Calculated properties

Calculations on La2MgCu3Zn4 in P-4m2 with DFT (r2SCAN) yield a PDOS(EF) of lanthanum 5d orbitals per eV per atom of La of 1.34, a PDOS(EF) of lanthanum 4f orbitals per eV per atom of La of 0.14, a PDOS(EF) of copper 3d orbitals per eV per atom of Cu of 0.093 and a PDOS(EF) of zinc 3d orbitals per eV per atom of Zn of 0.010.
With r²SCAN+rVV10, we obtain for cubic Ir₃Ge₇(110) on top of orthorhombic BaSiO₃(001) a shortest interatomic distance across the interface of 1.94 Å and an interfacial dipole energy of 2.01 eV.
With r²SCAN with HSE06 band edges, we obtain for a Mg-site vacancy (V_Mg) in CuMg₂GaS₄ in No. 121 (growth conditions giving the lowest defect formation energy) (remark: further charges may be stable) an E_form at the VBM (q = +2) of 2.18 eV, an E_form at the VBM (q = -1) of 2.42 eV and an E_form at the VBM (q = -2) of 3.96 eV.
Calculations on CaCuCrS₃ in No. 11 with DFT (r2SCAN) yield a computed direct band gap of 0.70 eV.
Calculations on 1T-SiTe₂ (+2% strain along the [112̄0] axis, no transverse cell relaxation) with BEEF-vdW yield a minimum optical phonon frequency ω_min at the Γ point (imaginary modes negative) of 74.04 cm-1.
Calculations on fcc Rh(110) on top of monoclinic ZnAs₂(100) with r²SCAN+rVV10 yield a shortest interatomic distance across the interface of 2.41 Å and an interfacial dipole energy of 0.39 eV.
Calculations on a N-site vacancy (V_N) in ordered Ga₀.₅Al₀.₅N in No. 26 (Wyckoff site 2b, x = 0.5, y = 0.34, z = 0.87) with r²SCAN with HSE06 band edges (remark: further charges may be stable) yield a triple donor level (3+/2+) above Ev of 0.65 eV, a triple donor level (3+/2+) below Ec of 3.73 eV, a double donor level (2+/1+) above Ev of 0.69 eV, a double donor level (2+/1+) below Ec of 3.69 eV, a donor level (1+/0) above Ev of 3.70 eV and a donor level (1+/0) below Ec of 0.67 eV.
With r²SCAN+U+rVV10, we obtain for NaCrCl₄ in No. 15 an E_VBM − E_VBM(opposite spin) of 0.11 eV and an opposite-spin conduction band edge above the CBM of 1.11 eV.
With r²SCAN+D3(BJ), we obtain for HfZrPtSe6 in P3m1 a minimum optical phonon frequency ω_min at the Γ point (imaginary modes negative) of 19.78 cm-1.
Calculations on BeGeAsP in No. 9 with DFT (r2SCAN) yield an elastic tensor component C46 of -0.7 GPa.
Calculations on CeRhZn in Pnma with DFT (r2SCAN) yield an atomic volume of 19.4 Å³/atom.
With r²SCAN+rVV10, we obtain for ordered Sr₂.₅Ca₀.₅As₂ in No. 71 a density of electronic states at εF of 0.018 per eV per atom.
Calculations on Ge₂Se₃ in No. 148 with DFT (LDA) yield a minimum optical phonon frequency ω_min at the Γ point (imaginary modes negative) of 42.12 cm-1.
Calculations on Na4AgPO4 in P21/c with DFT (r2SCAN) yield a bulk modulus of 35 GPa.
With r²SCAN + SOC, we obtain for electrons in D024 TiPt3 in P63/mmc (remark: The undoped crystal's own electrons and holes change the coefficient by 10 μV/K or more up to 10²¹ per cm³ at 300 K, up to 10²¹ at 600 K and up to 10²¹ at 900 K, and the second set's often at heavier doping and lower temperature too. Those values, of which some even have their sign reversed, hang on the overlap, and on giving electrons and holes the same relaxation time. HSE06 gives these bands no gap) a S (600 K, doping 1e+18 cm⁻³) of 23 μV/K, a S (600 K, doping 1e+19 cm⁻³) of 23 μV/K, a S (600 K, doping 1e+20 cm⁻³) of 18 μV/K and a S (600 K, doping 1e+21 cm⁻³) of -24 μV/K.
With DFT (r2SCAN), we obtain for NbNiB₂ in No. 62 a Nb 4d orbital occupancy per atom of 4.1, a mean energy of the filled niobium 4d states measured from the Fermi level of -3.31 eV, a Ni 3d orbital occupancy per atom of 8.7, a mean energy of the filled nickel 3d states measured from the Fermi level of -2.76 eV, a B 2p orbital occupancy per atom of 2.6 and a mean energy of the filled boron 2p states measured from the Fermi level of -4.89 eV.
With r²SCAN+rVV10 with HSE06 band edges, we obtain for O vacancy in C4H4BrN2NaO3 in C2/c (site 8f at 0.15 0.12 0.37, in equilibrium with the phases into which the crystal would decompose) (remark: further charges may be stable) an E_form at the VBM (q = +1) of 1.90 eV and an E_form at the VBM (q = 0) of 2.23 eV.
Calculations on La₄Zr₃O₁₂ in No. 2 with DFT (r2SCAN) yield a La RMS displacement per axis at 0 K of 0.032 Å, a Zr RMS displacement per axis at 0 K of 0.033 Å and an O RMS displacement per axis at 0 K of 0.057 Å.
With r²SCAN+U, we obtain for Cu2FeV3(PO4)6 in P1 a Cu 3d orbital occupancy per atom of 9.4, a mean energy of the filled copper 3d states measured from the Fermi level of -1.76 eV, a Fe 3d orbital occupancy per atom of 5.6, a mean energy of the filled iron 3d states measured from the Fermi level of -7.23 eV, a V 3d orbital occupancy per atom of 2.9 and a mean energy of the filled vanadium 3d states measured from the Fermi level of -4.45 eV.
Calculations on ErRu₂P₂ in No. 139 with DFT (r2SCAN) yield a Re εr at 633 nm wavelength of 4.4 and an imaginary part of the dielectric function at 633 nm of 14.
With DFT (r2SCAN), we obtain for V₂Pd₅Pt₄ in No. 10 a worst-axis ρ0λ of 23.6 ×10⁻¹⁶ Ω m².
With DFT (r2SCAN), we obtain for KHC₃O₂ in No. 14 a r2SCAN band gap without spin-orbit coupling of 2.01 eV.
Calculations on the Ag-Na pair (Ag_Cd–Na_Cd) in CdTe with hybrid DFT (HSE06) yield a binding energy of the complex (energy released on pairing) for p-type limit, EF = Ev of 0.77 eV, a binding energy of the complex (energy released on pairing) for EF = Ev + Eg/2 of -0.32 eV, a binding energy of the complex (energy released on pairing) for n-type limit, EF = Ec of -0.32 eV and a binding energy of the complex (energy released on pairing) for neutral pair from neutral constituents of 0.77 eV.
With DFT (r2SCAN), we obtain for Ag₂ZnAl in No. 8 a PDOS(EF) of silver 4d orbitals per eV per atom of Ag of 0.038, a PDOS(EF) of zinc 3d orbitals per eV per atom of Zn of 0.006 and a PDOS(EF) of aluminum 3p orbitals per eV per atom of Al of 0.31.
Calculations on RbCuScF₆ in No. 149 with DFT (r2SCAN) yield a reflectance at 589 nm of 3.745 %, a n at 589 nm of 1.480, an optical extinction coefficient at a wavelength of 589 nm of 0.008, a n at 193 nm of 1.503 and an optical extinction coefficient at a wavelength of 193 nm of 0.067.
With r²SCAN + SOC, we obtain for hole transport in ordered In₀.₅Al₀.₅Sb in No. 115 (remark: The undoped crystal's own electrons and holes change the coefficient by 10 μV/K or more up to 10¹⁸ per cm³ at 900 K, and the second set's often at heavier doping and lower temperature too. Those values hang on the gap, and on giving electrons and holes the same relaxation time. r2SCAN usually makes a gap too narrow. HSE06 gives these bands a gap of 1.02 eV) a S (900 K, doping 1e+18 cm⁻³) of 464 μV/K, a S (900 K, doping 1e+19 cm⁻³) of 381 μV/K, a S (900 K, doping 1e+20 cm⁻³) of 205 μV/K and a S (900 K, doping 1e+21 cm⁻³) of 84 μV/K.
Calculations on Ta3VCu2 in Amm2 with BEEF-vdW yield a DOS within ~0.4 eV of EF of 0.862 states/eV per atom and a V₂Cu–Ta₂Cu mixing energy (Fmmm endmembers as reference) of 25.83 meV/atom.
With r²SCAN-L, we obtain for a substitutional W impurity at the Nb site (W_Nb) in NbCrN in No. 129 (1/8 substitution) an energy of substitution of 1.86 eV.
With G₀W₀@r²SCAN, we obtain for BaSCl in Immm an onset energy of fast electron-initiated impact ionization (G0W0) of 9.58 eV, a computed G0W0 band gap used for the impact ionization rates of 4.67 eV, a hole energy at the onset of rapid impact ionization from G₀W₀ of 9.9 eV and a G0W0 quasiparticle lifetime of electrons 15 eV above the conduction band minimum of 1.06 fs.
Calculations on MnRuRhAl in F-43m with DFT (r2SCAN) yield an elastic tensor component C11 of 337 GPa, an elastic tensor component C12 of 144 GPa and an elastic tensor component C44 of 145 GPa.
Calculations on HfCo₂B₂ in No. 139 with DFT (r2SCAN) yield an absorption cross section per unit volume of a small sphere in water from 400 to 700 nm of 18 μm²/μm³ and an absorption cross section per unit volume of a small sphere in water from 700 to 1350 nm of 4.3 μm²/μm³.
With DFT (r2SCAN), we obtain for Y₆Al₃S₁₄ in No. 143 a saturation magnetisation μ_0M_s of 0.023 T and a spin polarization ratio at the Fermi level of -78 %.